First-principles data

ScNi2Al (Fm-3m) by r2SCAN → high-energy cut-off of the phonon spectrum 42 meV
BaSr<sub>7</sub>Co<sub>2</sub>Fe<sub>6</sub>O<sub>24</sub> (Amm2) by r2SCAN+U → main component V<sub>zz</sub> of the EFG tensor at Ba 0.71 ×10²¹ V/m², η<sub>Q</sub>(Ba) 0.42, magnitude of the Ba quadrupole coupling constant 4.08 MHz, highest ν<sub>NQR</sub>(Ba) 2.10 MHz, main component V<sub>zz</sub> of the EFG tensor at Co 17.0 ×10²¹ V/m², η<sub>Q</sub>(Co) 0.03
AgGa5Se8 (P-42m), at 600 K by r2SCAN+rVV10 → cubic anharmonic force as a percentage of the harmonic force at classical thermal displacements 26, 100 × τ<sub>4ph</sub>⁻¹/τ<sub>total</sub>⁻¹ for heat-carrying modes 27, percent of lattice heat conduction due to interband phonon tunneling 14
Ba2ScBiN6 (P4/mmm), +2.4% uniaxial strain along [110] by CHGNet 0.3.0 (machine-learned potential) → average volume per atom 16.7 Å³/atom
NaIn<sub>2</sub>SbO<sub>6</sub> (R3) by HSE06 → calculated bandgap 3.20 eV
ScHfAg<sub>4</sub> intermetallic (P4/mmm) by r2SCAN → electron-phonon resistivity at 300 K 34.6 μΩ·cm
Ni<sub>3</sub>Ga<sub>2</sub>Al intermetallic (P-3m1) by r2SCAN → DOS at E<sub>F</sub> 0.41 per eV per atom
Ca<sub>3</sub>AlAs<sub>3</sub> (calcium aluminum arsenide) (Pnma), holes in the valence band by r2SCAN + SOC (remark: The undoped crystal's own electrons and holes change the coefficient by 10 μV/K or more up to 10¹⁸ per cm³ at 900 K, and the second set's often at heavier doping and lower temperature too. Those values hang on the gap, and on giving electrons and holes the same relaxation time. r2SCAN usually makes a gap too narrow. HSE06 gives these bands a gap of 1.26 eV) → maximum PF/τ at 300 K 3.8 ×10¹⁰ W/(m K² s), maximum PF/τ at 600 K 9.4 ×10¹⁰ W/(m K² s), maximum PF/τ at 900 K 16 ×10¹⁰ W/(m K² s)
β-AgI (P63mc) by r2SCAN+rVV10 → formation energy from the elements -0.25 eV atom⁻¹ [expt.: formation enthalpy -62 kJ/mol (hexagonal, 298 K)]
BaMgSbF (P4/nmm) by PBEsol → lowest zone-center optical phonon frequency (negative if imaginary) 65.71 cm⁻¹
CsBaPS<sub>4</sub> (Pnma) by r2SCAN+rVV10 → elastic tensor component C<sub>44</sub> 15.3 GPa, elastic tensor component C<sub>55</sub> 15.2 GPa, elastic tensor component C<sub>66</sub> 9.3 GPa
TlSn<sub>3</sub>Te<sub>4</sub> (thallium tin telluride) (Cmmm) by r2SCAN → spectral bandwidth of optical hyperbolicity 0.00 eV, chroma 3, lightness in CIE L*a*b* colour space 84.6, CIELAB a* 3, CIELAB b* 0.0, minimum plasma energy over polarizations 3.49 eV
VRh<sub>3</sub>(100) (Pm-3m)/Sb<sub>2</sub>S<sub>3</sub>(100) (Pnma) junction by r2SCAN+rVV10 (remark: this method failed a lab check: work of separation) → work of separation 3.14 J m-2
U<sub>3</sub>NiRu<sub>2</sub>Al<sub>3</sub> intermetallic (P-62m) by r2SCAN → main component V<sub>zz</sub> of the EFG tensor at Ni 0.35 ×10²¹ V/m², η<sub>Q</sub>(Ni) 0.35, magnitude of the Ni quadrupole coupling constant 1.37 MHz, highest ν<sub>NQR</sub>(Ni) 0.699 MHz, main component V<sub>zz</sub> of the EFG tensor at Ru 14.3 ×10²¹ V/m², η<sub>Q</sub>(Ru) 0.31
BiTeO4 (C2), N on O's site, site 4c at 0.1 0.3 0.36 by r2SCAN with HSE06 band edges → emission bandwidth at 300 K for electron capture by a center of charge 0 0.68 eV
P6422 TaSi2(0001) on P6/mmm YSi2(11-20) by r2SCAN+rVV10 → work of separation 2.53 J m-2, minimum distance across the interface d<sub>min</sub> 2.58 Å, work function difference (TaSi<sub>2</sub> minus YSi<sub>2</sub>) 0.379 eV
Nb<sub>4</sub>Al intermetallic (Fmmm) by PBEsol+DMFT → maximum long-time d-shell magnetic moment in the paramagnetic phase 0.090 μ_B, largest instantaneous d-shell magnetic moment 1.737 μ_B, QP mass enhancement 1.108
SrGaPuO<sub>5</sub> (strontium gallium plutonium oxide) (C2/c) by r2SCAN → Pu-site μ<sub>spin</sub> magnitude (incl. SOC) 2.53 μ_B, net spin magnetisation including spin-orbit coupling 2.84 μB per formula unit
Ag<sub>2</sub>HfCl<sub>6</sub> (silver hafnium chloride) (P-31m), nanosheet, 4-layer by HISS+SOC (remark: doubtful: the cell may not be fully relaxed) → surface electron affinity 3.75 eV
HfSn<sub>3</sub>O<sub>8</sub> (hafnium tin oxide) (C2/m) by HSEsol → calculated direct band gap 3.635 eV
spinel CdCr<sub>2</sub>S<sub>4</sub> by r2SCAN → mass density 4.21 g/cm³, energy relative to competing phases -38 meV atom⁻¹, energy of cohesion 3.85 eV atom⁻¹ [expt.: density 4.243 g/cm³ (spinel, 298 K)]
LaZrSbO<sub>6</sub> (Pna2<sub>1</sub>), (210) surface plane by r2SCAN → surface energy 1.14 J m-2
Zr<sub>6</sub>CuIn intermetallic (Pm-3) by HSE12 → lowest zone-center optical phonon frequency (negative if imaginary) 82.71 cm⁻¹
YFeC<sub>2</sub> (yttrium iron carbide) (Cc) by r2SCAN → shear modulus 97.7 GPa, tensile modulus 244 GPa, Poisson ratio 0.25, mass density 5.69 g/cm³, modulus of hydrostatic compression 161 GPa, universal anisotropic index 0.24
V5Rh6Ge (Immm) by r2SCAN (remark: metallic, and in good metals electrons carry most of the heat) → K/G 2.01, longitudinal sound velocity 6.25 km/s, shear-wave speed c<sub>s</sub> 3.42 km/s, average elastic wave velocity v<sub>m</sub> 3.81 km/s, Debye characteristic temperature 476 K, glass limit of κ<sub>lat</sub> 1.3 W/m·K
P63/mmc Ti2AlN(0001) on Fm-3m LaMg3(111) by r2SCAN+rVV10 → work of separation 2.59 J m-2, minimum distance across the interface d<sub>min</sub> 2.88 Å, work function difference (Ti<sub>2</sub>AlN minus LaMg<sub>3</sub>) 1.18 eV
Ir(111) deposited on Sc-terminated ScB<sub>2</sub>(0001) by r2SCAN+rVV10 → vertical distance across the interface 2.27 Å
defect stannite ZnGa<sub>2</sub>Se<sub>4</sub> by r2SCAN → DOS-weighted average of E − E<sub>VBM</sub> over occupied Se 4p states -2.46 eV
CsTlNpTe<sub>3</sub> (cesium thallium neptunium telluride) (P2<sub>1</sub>/m) by HSE06 → calculated bandgap 0.00 eV
Sr2MnSbO6 (I4/m), at 600 K by r2SCAN+U → κ<sub>L</sub> along a 2.5 W/m·K, lattice thermal conductivity along [010] 2.5 W/m·K, lattice thermal conductivity along [001] 2.2 W/m·K
Cu<sub>2</sub>ZrO<sub>5</sub> (copper zirconium oxide) (Fdd2) by r2SCAN → net spin moment 0.00 μ_B/atom
Au<sub>3</sub>SnBi<sub>3</sub> intermetallic (R-3) by r2SCAN+rVV10 → bare intraband plasma frequency ħω_p 3.90 eV, lowest of the three principal unscreened plasma energies 3.81 eV, lowest plasmon energy 11.10 eV, plasmonic quality factor −ε<sub>1</sub>/ε<sub>2</sub> at 633 nm 0.46, percentage of solar radiation absorbed by an opaque slab 31 %, T<sub>lum</sub> (film thickness 10 nm) 16 %